DFT results

| formula | space group | system | method | remark | result |
|---|---|---|---|---|---|
| LiGaGeO4 | P4122 | (100) surface | r²SCAN | - | E_surf 1.49 J/m² |
| BaCrS2 | P4/nmm, tetragonal | ↑↑↓↓ spin order | mBEEF | - | maximum atom-resolved spin moment 3.607 Bohr magnetons; ΔE relative to the FM-initialised state 41.18 meV per Cr atom |
| Ca3CuSi3 | C2/m, monoclinic | - | r²SCAN | - | mean imaginary part of the interband dielectric function from 800 to 2500 nm 10 |
| GdLuV2O8 | I-4m2, tetragonal | - | HSE06 | - | theoretical smallest direct gap 4.47 eV |
| C16H13ClN2S | P-1, triclinic | - | r²SCAN+rVV10 shifted to the HSE06 gap | - | n (λ = 589 nm, E at 37° to a) 1.62; n (λ = 589 nm, E at 26° to b) 2.13; refractive index (589 nm, 51° from c) 2.95 |
| Sr3CoO5 | I4/mcm, tetragonal | - | r²SCAN+U | - | ⟨q_Bader⟩(Sr) 1.60 e; ⟨q_Bader⟩(Co) 1.65 e; ⟨q_Bader⟩(O) -1.29 e |
| CoNi5 | P2/m, monoclinic | biaxially strained by +1% in the (100) plane | PBEsol | - | a 4.215 Å; lattice constant b 2.465 Å; c-axis length 6.062 Å; ρ 9.291 g/cm3; mean nearest-neighbour distance 2.438 Å; shortest center-to-vertex distance in the Co coordination polyhedron 2.441 Å |
| CsLu2F7 | Cmmm | - | r²SCAN | - | number of electrons in occupied 2p states per F atom 5.6; centroid of the occupied F 2p PDOS (E_VBM = 0) -2.04 eV |
| hanawaltite (Hg7O3Cl2) | - | biaxially strained by +2% in the (001) plane | r²SCAN | without LO-TO splitting | highest Γ-point phonon frequency 546 cm-1 |
| Mn2C | Pnnm | +0.8% uniaxial strain along [010] | PBEsol | - | longest C bond length in the first coordination shell 1.936 Å; strain averaged over the two transverse directions -0.218 % |
| TaPt | Cmcm, orthorhombic | (010) biaxial strain, ε∥ = +3%, ε⊥ = 0 | BEEF-vdW | - | density of states within about 0.2 eV of the Fermi energy 0.995 states/eV per atom; mean Fermi speed 3.016 10⁵ m/s; energy relative to the unstrained structure 42.54 meV atom⁻¹; average in-plane stress (σxx + σyy)/2 (tensile > 0) 12.46 GPa |
| YNbGe | P4/nmm, tetragonal | - | r²SCAN | - | main component Vzz of the EFG tensor at Ge -0.36 ×10²¹ V/m²; quadrupole asymmetry parameter for germanium 0.00; magnitude of CQ(Ge) 1.73 MHz; highest Ge NQR frequency 0.288 MHz |